Computed values

InAl$_2$GaAs$_2$Sb$_2$ (Pm) by PET-OMAD-S (machine-learned potential) → lowest optical phonon at the zone centre (negative if imaginary) 37.06 cm⁻¹
V$_4$CP$_2$ (P-62m) by r²SCAN → resistivity times mean free path along worst axis 27.7 ×10⁻¹⁶ Ω m², spin polarisation of current 5 %
CaLaCuGe$_3$ (calcium lanthanum copper germanide) (Fmmm) by r²SCAN → reflectance (450 nm) 46 %, reflectance (550 nm) 47 %, reflectance (633 nm) 46 %, reflectance (650 nm) 46 %
Cr$_2$SiB$_2$ (Cmmm) by r²SCAN → volume 8.8 Å³ per atom
intermetallic Cr$_2$CoIr (I4/mmm) by r2SCAN + spin-orbit coupling → orbital moments (spins along a, Cr) 0.020 μB, orbital moments (spins along a, Co) 0.067 μB
Nb$_2$RuB$_2$ (niobium ruthenium boride) (P4/mbm) by r²SCAN → permittivity at 633 nm (ε1) 2.7, permittivity at 633 nm (ε2) 24
YRuGeSi (P2$_1$/m) by r²SCAN → theoretical band gap 0.00 eV
K3BaCu7S6 (C2/m), holes by r2SCAN + spin-orbit coupling (remark: The undoped crystal's own electrons and holes change the coefficient by 10 μV/K or more up to 10¹⁸ per cm³ at 300 K, up to 10¹⁹ at 600 K and up to 10²⁰ at 900 K, and the second set's often at heavier doping and lower temperature too. Those values, of which some even have their sign reversed, hang on the gap, and on giving electrons and holes the same relaxation time. r2SCAN usually makes a gap too narrow. HSE06 gives these bands a gap of 1.12 eV) → Seebeck coefficient at 600 K (doping 1e+18 per cm³) -101 μV/K, Seebeck coefficient at 600 K (doping 1e+19 per cm³) 185 μV/K, Seebeck coefficient at 600 K (doping 1e+20 per cm³) 248 μV/K, Seebeck coefficient at 600 K (doping 1e+21 per cm³) 89 μV/K